Simulation summary

r2SCAN predicts that Mg2Cu3Si (P63/mmc) has a volume of the conventional unit cell (Z = 2) of 167.6 Å³ and a volume per atom of 13.97 Å³. r²SCAN+rVV10 predicts that rhombohedral Sb₈Te₃ (R3̄m, no. 166) has a cell volume (hexagonal axes, 33 atoms) of 1043 Å³ and a volume per atom of 31.60 Å³. PBE predicts that trigonal ZrSi₃C₄ (P3m1, no. 156) has a unit cell volume (16 atoms) of 190.5 Å³ and a volume per atom of 11.90 Å³. r2SCAN gives cubic MgZr₇H₁₆ (Fm3̄m, no. 225) a cell volume V of 873.6 Å³ and a number of formula units Z of 4. LDA predicts that KAuTe (P63/mmc) has a unit cell volume (6 atoms) of 174.4 Å³. r²SCAN+rVV10 predicts that monoclinic Zn₇GeF₁₆ (Pm, no. 6) has a cell volume (Z = 1) of 283.4 Å³. PET-OMat-S (machine-learned potential) gives α-tin (Fd3̄m, no. 227) a conventional cell volume of 294.6 Å³ and a number of atoms in the cell of 8. rVV10 predicts that triclinic AlClBr₂ (P1, no. 1) has a unit cell volume of 207.9 Å³, a number of formula units Z of 2 and a volume per atom of 25.98 Å³.